DFT results

| Compound | Space group | Functional | Result |
|---|---|---|---|
| SrPd4O8 | R-3m | r²SCAN | average phonon frequency of the Sr atoms 119 cm^-1; average phonon frequency of the Pd atoms 235 cm^-1; average phonon frequency of the O atoms 448 cm^-1 |
| Li2BaCaP2 | P-3m1, no. 164 | r²SCAN | average phonon frequency of the Li atoms 334 cm^-1; average phonon frequency of the Ba atoms 80 cm^-1; average phonon frequency of the Ca atoms 165 cm^-1; average phonon frequency of the P atoms 201 cm^-1 |
| Al2S3 | Cc, no. 9 | r²SCAN | average phonon frequency of the Al atoms 326 cm^-1; average phonon frequency of the S atoms 258 cm^-1 |
| Li4TiO4 | Cmcm, no. 63 | r²SCAN | average phonon frequency of the Li atoms 433 cm^-1; average phonon frequency of the Ti atoms 377 cm^-1; average phonon frequency of the O atoms 422 cm^-1 |